With r2SCAN meta-GGA, we obtain for TaTi7 (P-6m2, No. 187) a net moment of 0.00 μB/formula unit.
With r2SCAN meta-GGA, we obtain for pyrochlore Cd2Sb2O7 a magnetic moment of 0.00 μB/formula unit.
Calculations on V3CAs (Cmcm) with r2SCAN meta-GGA yield a total spin moment of 0.00 μB per formula unit.
With TASK, we obtain for Pd3Mn (P6_3/mmc, No. 194) a magnetic moment per formula unit of 5.09 μB.
Calculations on AlLiSiO4 (Pc, No. 7) with HSE06 hybrid DFT yield a net magnetic moment of 0.00 μB per formula unit.
With B3LYP, we obtain for In7Zn8BP8S8 (R3m, No. 160) a magnetic moment per formula unit of 0.00 μB.
With r2SCAN+rVV10, we obtain for Cu3SiTe (P1, No. 1) a total magnetic moment of 0.00 μB per formula unit.
Calculations on Ga4Ta (F-43m, No. 216) with r2SCAN meta-GGA yield a magnetic moment of 0.00 μB/formula unit.